Calculated properties

Q: What does hybrid DFT (HSE06) give for monoclinic Fe2Co2Cu5Au3 (space group Cm, no. 8) (remark: another spin order may be lower)?
A: The net moment per formula unit is 10.58 μB.

Q: What does rVV10+SOC give for hexagonal Fe3SnTe2 (space group P63/mmc, no. 194) (remark: another spin order may be lower)?
A: The net magnetic moment per formula unit is 6.51 μB.

Task: estimate the DFT (r2SCAN) result for tetragonal Sr4TiNb2WO12 (space group I4/mmm, no. 139).
Answer: net magnetic moment 0.00 μB per formula unit

Q: What does DFT (r2SCAN) give for half-Heusler MnPtSn (space group F-43m, no. 216)?
A: The total magnetic moment is 3.93 μB/formula unit.

Q: What does DFT (PBE) give for orthorhombic Ti6Fe7Al16 (space group Immm, no. 71) (remark: another spin order may be lower)?
A: The total spin moment per formula unit is 3.68 μB.

Q: What does DFT (r2SCAN) give for tetragonal Ba2CoBiO6 (space group I4/mmm, no. 139)?
A: The magnetic moment per formula unit is 0.00 μB.

Q: What does DFT (PBE) give for hexagonal HfS2 (space group P63mc, no. 186)?
A: The magnetic moment is 0.00 μB/formula unit.

Q: What does DFT (LDA) give for BaScCoO6 (space group P312) (remark: another spin order may be lower)?
A: The net magnetic moment is 4.00 μB per formula unit.

Q: What does DFT (r2SCAN) give for orthorhombic Pb6O(BO3)3F (space group Pbcm, no. 57)?
A: The magnetic moment is 0.00 μB/formula unit.

Q: What does r2SCAN+U give for NaLa2CoO6 (space group P21/c)?
A: The total spin moment is 0.00 μB/formula unit.

Task: estimate the r2SCAN+U result for monoclinic BaV10O17 (space group C2/c, no. 15) (remark: the magnetic order is undecided).
Answer: total magnetic moment 10.00 μB per formula unit

Q: What does DFT (r2SCAN) give for orthorhombic VNiB3 (space group Cmcm, no. 63) (remark: the magnetic order is undecided)?
A: The total spin moment per formula unit is 0.00 μB.

Task: estimate the DFT (PBEsol) result for Hf5Ga3 (space group I4/mcm).
Answer: net moment 0.00 μB/formula unit

Q: What does DFT (LDA) give for tetragonal CrCoAs (space group P4/nmm, no. 129) (remark: other calculations of this phase find no net moment)?
A: The magnetic moment is 1.85 μB/formula unit.

Task: estimate the r2SCAN+U result for monoclinic Bi3CuO6 (space group P21, no. 4).
Answer: magnetic moment per formula unit 0.00 μB

Q: What does DFT (r2SCAN) give for tetragonal BaSnF4?
A: The net moment is 0.00 μB per formula unit.

Q: What does DFT (r2SCAN) give for Ta14Re2PdSe2 (space group I4/mmm)?
A: The net magnetic moment is 0.00 μB/formula unit.

Q: What does r2SCAN+rVV10 give for monoclinic Cs2GeS3 (space group C2/m, no. 12)?
A: The net magnetic moment is 0.00 μB/formula unit.

Task: estimate the DFT (r2SCAN) result for monoclinic LiSr2IO6 (space group C2/m, no. 12).
Answer: net moment 0.00 μB per formula unit

Task: estimate the DFT (r2SCAN) result for monoclinic Ir2Au3 (space group P21/c, no. 14).
Answer: net magnetic moment 0.00 μB per formula unit

Task: estimate the BLYP result for WCl4 (space group C2/m).
Answer: magnetic moment 0.00 μB/formula unit

Task: estimate the DFT (PBEsol) result for Ti8Fe6CoIr (space group I4/mmm) (remark: another spin order may be lower).
Answer: net moment 1.39 μB/formula unit

Task: estimate the DFT (r2SCAN) result for hexagonal Lu3Y7In6 (space group P-62m, no. 189).
Answer: net magnetic moment 0.77 μB per formula unit

Q: What does DFT (r2SCAN) give for trigonal CsFeMoO5 (space group P31, no. 144)?
A: The magnetic moment per formula unit is 0.00 μB.